Ti4GeN3 (space group P6_3/mmc)
functional: r²SCAN
lattice vibrational entropy at 50 K: 5.6 J/(mol K)
lattice vibrational entropy at 100 K: 28.0 J/(mol K)
lattice vibrational entropy at 200 K: 89.6 J/(mol K)
lattice vibrational entropy at 298 K: 144.8 J/(mol K)
lattice vibrational entropy at 600 K: 265.6 J/(mol K)
lattice vibrational entropy at 1000 K: 363.2 J/(mol K)

antifluorite Li6CoO4
functional: r2SCAN+U
constant-volume heat capacity at 50 K: 11 J/(mol K)
constant-volume heat capacity at 100 K: 52 J/(mol K)
constant-volume heat capacity at 200 K: 144 J/(mol K)
constant-volume heat capacity at 298 K: 198 J/(mol K)
constant-volume heat capacity at 600 K: 251 J/(mol K)
constant-volume heat capacity at 1000 K: 265 J/(mol K)

Bi5CuS8 (space group C2)
functional: r²SCAN
constant-volume heat capacity at 50 K: 137 J/(mol K)
constant-volume heat capacity at 100 K: 237 J/(mol K)
constant-volume heat capacity at 200 K: 311 J/(mol K)
constant-volume heat capacity at 298 K: 330 J/(mol K)
constant-volume heat capacity at 600 K: 344 J/(mol K)
constant-volume heat capacity at 1000 K: 347 J/(mol K)

Tb4C2N (space group R-3m), element: C
functional: r2SCAN+rVV10, harmonic
r2SCAN ratio of the top to the bottom of the first phonon gap (1 if gapless): 1.18
r2SCAN-calculated energy of zero-point motion: 46.4 meV atom⁻¹
S_vib(298 K, r2SCAN): 196.0 J/(mol K)
C phonon band center from r2SCAN: 442 cm-1
carbon mean force constant ⟨F⟩ calculated with r2SCAN: 144 N/m

SrMgAu4Al2 (space group R-3m)
functional: r²SCAN
E above hull: 106 meV atom⁻¹
atomisation energy per atom: 3.62 eV atom⁻¹
N(EF): 0.31 per eV per atom
unrenormalized Sommerfeld coefficient γ0: 5.84 mJ/(mol K²)
mass density: 9.85 g/cm³
formation energy per atom including spin-orbit coupling: -0.583 eV atom⁻¹

CaYNi8C2 (space group P6/mmm)
functional: r²SCAN
E above hull: 34 meV atom⁻¹
atomisation energy per atom: 5.09 eV atom⁻¹
N(EF): 0.78 per eV per atom
unrenormalized Sommerfeld coefficient γ0: 22.1 mJ/(mol K²)
mass density: 7.22 g/cm³

MnCoC (space group P2_1/c)
functional: r²SCAN
E above hull: 219 meV atom⁻¹
atomisation energy per atom: 5.10 eV atom⁻¹
N(EF): 0.51 per eV per atom
unrenormalized Sommerfeld coefficient γ0: 3.60 mJ/(mol K²)
mass density: 7.17 g/cm³

Fe3Ir (space group P4/mmm)
functional: r²SCAN
E above hull: 19 meV atom⁻¹
atomisation energy per atom: 5.42 eV atom⁻¹
N(EF): 0.34 per eV per atom
unrenormalized Sommerfeld coefficient γ0: 3.20 mJ/(mol K²)
mass density: 11.79 g/cm³
formation energy per atom including spin-orbit coupling: -0.143 eV atom⁻¹

RhCo6Pd (space group Amm2)
functional: PBEsol+DMFT
coefficient of the T-linear term in the electronic heat capacity: 124.00 mJ/(mol K²)

IrPdCuGa (space group F-43m)
functional: r²SCAN
E above hull: 34 meV atom⁻¹
atomisation energy per atom: 4.82 eV atom⁻¹
N(EF): 0.33 per eV per atom
unrenormalized Sommerfeld coefficient γ0: 3.12 mJ/(mol K²)
mass density: 13.32 g/cm³
formation energy per atom including spin-orbit coupling: -0.324 eV atom⁻¹

Sc2AlB6 (space group P6/mmm)
functional: r²SCAN
E above hull: 62 meV atom⁻¹
atomisation energy per atom: 6.05 eV atom⁻¹
N(EF): 0.23 per eV per atom
unrenormalized Sommerfeld coefficient γ0: 4.86 mJ/(mol K²)
mass density: 3.55 g/cm³

Sn(NH2)2F2 (space group C2/m)
functional: r2SCAN+rVV10
lattice vibrational entropy at 50 K: 11.7 J/(mol K)
lattice vibrational entropy at 100 K: 36.0 J/(mol K)
lattice vibrational entropy at 200 K: 83.7 J/(mol K)
lattice vibrational entropy at 298 K: 124.2 J/(mol K)
lattice vibrational entropy at 600 K: 222.3 J/(mol K)
lattice vibrational entropy at 1000 K: 310.5 J/(mol K)

Co3Sn2S2 (space group R-3m)
functional: r²SCAN
constant-volume heat capacity at 50 K: 41.3 J/(mol K)
constant-volume heat capacity at 100 K: 93.8 J/(mol K)
constant-volume heat capacity at 200 K: 140.7 J/(mol K)
constant-volume heat capacity at 298 K: 157.5 J/(mol K)
constant-volume heat capacity at 600 K: 170.1 J/(mol K)
constant-volume heat capacity at 1000 K: 172.9 J/(mol K)

HfV6P4 (space group P-6m2)
functional: r²SCAN
E above hull: 59 meV atom⁻¹
atomisation energy per atom: 5.29 eV atom⁻¹
N(EF): 0.56 per eV per atom
unrenormalized Sommerfeld coefficient γ0: 14.4 mJ/(mol K²)
mass density: 6.79 g/cm³
formation energy per atom including spin-orbit coupling: -0.930 eV atom⁻¹

YRhInGa4 (space group P4/mmm)
functional: r²SCAN
E above hull: 27 meV atom⁻¹
atomisation energy per atom: 3.93 eV atom⁻¹
N(EF): 0.25 per eV per atom
unrenormalized Sommerfeld coefficient γ0: 4.13 mJ/(mol K²)
mass density: 7.36 g/cm³

VOF3 (space group P2_1/c)
functional: r2SCAN+rVV10
lattice vibrational entropy at 50 K: 7.0 J/(mol K)
lattice vibrational entropy at 100 K: 26.5 J/(mol K)
lattice vibrational entropy at 200 K: 67.5 J/(mol K)
lattice vibrational entropy at 298 K: 101.5 J/(mol K)
lattice vibrational entropy at 600 K: 175.0 J/(mol K)
lattice vibrational entropy at 1000 K: 235.0 J/(mol K)

Ba2Nb3O8 (space group C2/m)
functional: PBEsol+DMFT
coefficient of the T-linear term in the electronic heat capacity: 17.47 mJ/(mol K²)

melt-quenched amorphous Fe0.81P0.19
functional: r²SCAN
remark: a learned potential made the glass
S_vib(300 K): 3.40 k_B per atom
zero-point energy: 39.8 meV atom⁻¹

TaRh3Zn2 (space group Cmmm)
functional: r²SCAN
E above hull: 7 meV atom⁻¹
atomisation energy per atom: 5.17 eV atom⁻¹
N(EF): 0.29 per eV per atom
unrenormalized Sommerfeld coefficient γ0: 4.14 mJ/(mol K²)
mass density: 12.11 g/cm³
formation energy per atom including spin-orbit coupling: -0.636 eV atom⁻¹

TiFe (space group Cmmm)
functional: PBEsol+DMFT
coefficient of the T-linear term in the electronic heat capacity: 6.374 mJ/(mol K²)
measured: TiFe (CsCl type, Pm-3m): Sommerfeld coefficient = 0.18 mJ/(mol K²) (annealed)

La2NiAu3Al4 (space group P-4m2)
functional: r²SCAN
E above hull: 50 meV atom⁻¹
atomisation energy per atom: 4.46 eV atom⁻¹
N(EF): 0.57 per eV per atom
unrenormalized Sommerfeld coefficient γ0: 13.5 mJ/(mol K²)
mass density: 8.56 g/cm³
formation energy per atom including spin-orbit coupling: -0.776 eV atom⁻¹

PbCr3(BO3)4 (space group R32)
functional: r2SCAN+U
E above hull: 40 meV atom⁻¹
N(EF): 0.04 per eV per atom
unrenormalized Sommerfeld coefficient γ0: 2.0 mJ/(mol K²)
mass density: 5.04 g/cm³
formation energy per atom including spin-orbit coupling: -2.365 eV atom⁻¹

ScV3O9 (space group C2/c)
functional: r²SCAN
constant-volume heat capacity at 50 K: 48 J/(mol K)
constant-volume heat capacity at 100 K: 109 J/(mol K)
constant-volume heat capacity at 200 K: 190 J/(mol K)
constant-volume heat capacity at 298 K: 234 J/(mol K)
constant-volume heat capacity at 600 K: 291 J/(mol K)
constant-volume heat capacity at 1000 K: 311 J/(mol K)

ZnRuTeO6 (space group P4_2nm)
functional: r²SCAN
constant-volume heat capacity at 50 K: 17.1 J/(mol K)
constant-volume heat capacity at 100 K: 59.4 J/(mol K)
constant-volume heat capacity at 200 K: 127.8 J/(mol K)
constant-volume heat capacity at 298 K: 166.5 J/(mol K)
constant-volume heat capacity at 600 K: 206.1 J/(mol K)
constant-volume heat capacity at 1000 K: 217.8 J/(mol K)